Calculated properties

Crystal, Space group, Theory, Result
Ca2CdPb, Fm-3m, DFT (PBE), conventional cell volume (16 atoms) 472.2 Å³
CsSrCl3, P4/mbm, hybrid DFT (HSE06), unit cell volume (10 atoms) 360.6 Å³; volume per atom 36.06 Å³
RbZn4As3, P4/mmm, MACE-MPA-0 (machine-learned potential), cell volume V 187.9 Å³; number of atoms in the cell 8
NbW, Pm-3m, PET-OMAD-S (machine-learned potential), cell volume V 33.06 Å³; number of atoms in the cell 2
Sc3Al2N5, I4/mmm, PET-OMat-S+D3(BJ) (machine-learned potential), unit-cell volume 204.3 Å³; number of formula units Z 2
Li2MgHg, Fm-3m, DFT (PBE), unit-cell volume 287.9 Å³; number of formula units Z 4; volume per atom 18.00 Å³
KCaBO3, C2/m, DFT (r2SCAN), volume of the conventional unit cell 350.4 Å³; number of atoms in the cell 24
InSbO4, I41md, DFT (r2SCAN), conventional cell volume (24 atoms) 294.5 Å³; volume per atom 12.27 Å³